{"compound": "Ta7Cu10Ga34", "space_group": "Cmmm", "method": "DFT-r2SCAN", "DOS at the Fermi level [per eV per atom]": 0.22}
{"compound": "MnRh3Al2", "space_group": "P-3m1", "method": "DFT-r2SCAN", "DOS at the Fermi level [per eV per atom]": 0.21}
{"compound": "Fe3Al", "space_group": "I4/mmm", "method": "DFT-r2SCAN", "DOS at the Fermi level [per eV per atom]": 0.53}
{"compound": "BaRhAuSb2", "space_group": "P4/nmm", "method": "r²SCAN+rVV10", "DOS at the Fermi level [per eV per atom]": 0.41}
{"compound": "CuAg2Zn8", "space_group": "C2/m", "method": "DFT-r2SCAN", "DOS at the Fermi level [per eV per atom]": 0.21}
{"compound": "MgNi4P3", "space_group": "P4/mmm", "method": "DFT-r2SCAN", "DOS at the Fermi level [per eV per atom]": 0.53}
{"compound": "Co3PdPt4", "space_group": "Cmmm", "method": "DFT-r2SCAN", "DOS at the Fermi level [per eV per atom]": 0.63}
{"compound": "Sc2Mg2Hf", "space_group": "I4/mmm", "method": "DFT-r2SCAN", "DOS at the Fermi level [per eV per atom]": 0.73}
{"compound": "NaRhUSe3", "space_group": "Cmcm", "method": "DFT-r2SCAN", "DOS at the Fermi level [per eV per atom]": 0.39}
{"compound": "Zr6MoIn", "space_group": "R-3", "method": "DFT-r2SCAN", "DOS at the Fermi level [per eV per atom]": 0.96}
{"compound": "ZrCoRuSi2", "space_group": "I-4m2", "method": "DFT-r2SCAN", "DOS at the Fermi level [per eV per atom]": 0.41}
{"compound": "Sr2YCu3O7", "space_group": "Pmmm", "method": "DFT-r2SCAN", "DOS at the Fermi level [per eV per atom]": 0.18}